DFT results

With HSE06+SOC, we obtain for the Ge$_{0.28125}$Si$_{0.71875}$–Ge heterointerface on Si$_{0.1875}$Ge$_{0.8125}$(001) a conduction-band edge of Ge above that of Ge0.28125Si0.71875 of 0.517 eV, a valence-band edge of Ge0.28125Si0.71875 above that of Ge of -0.487 eV, a calculated band gap of Ge0.28125Si0.71875 of 0.680 eV and a calculated band gap of Ge of 0.710 eV.